First-principles data

Q: What does HSE06 hybrid DFT give for GaTaO₄ in F4̄3m?
A: The lowest optical phonon at the zone centre (negative if imaginary) is 38.07 cm⁻¹.

Q: What does GGA-PBEsol give for Hf4ZnGaC2 in P-6m2?
A: The lowest optical phonon at the zone centre (negative if imaginary) is 44.86 cm⁻¹, the resistivity from phonons at 300 K (in the basal plane) is 28.67 μΩ cm, the resistivity from phonons at 300 K (along c) is 196.0 μΩ cm, the electron-phonon coupling constant λ is 0.707 and the electrons' mean free path at 300 K is 4.762 nm.

Q: What does rVV10 give for Hf₂SSe₂Te in P3m1?
A: The lowest optical phonon at the zone centre (negative if imaginary) is 20.80 cm⁻¹.

Q: What does r2SCAN meta-GGA give for Sr₂Li₂MgO₂Se₂ in I4/mmm?
A: The lowest optical phonon at the zone centre (negative if imaginary) is 96.15 cm⁻¹, the mean electronic relative permittivity is 4.319, the long-wavelength refractive index (mean over directions) is 2.078 and the birefringence (extraordinary less ordinary index) is 0.058.